Simulation summary

compound	space group	theory	result
tetragonal CuCo3O4	P4_2/mmc	r²SCAN+U	cell volume (Z = 2) 185.3 Å³
cubic Hf4Ni7PdSn4	P-43m	HISS	volume of the conventional unit cell 244.5 Å³; number of formula units Z 1; volume per atom 15.28 Å³